We ran r2SCAN meta-GGA on Sc<sub>2</sub>Pt<sub>5</sub>Zn in Pbam and found that its conventional cell volume (16 atoms) is 250.2 Å³ and its volume per atom is 15.64 Å³. When TaNbP2 in Imm2 is calculated with DFT (PBEsol), the conventional cell volume is 124.2 Å³ and the number of formula units Z is 2.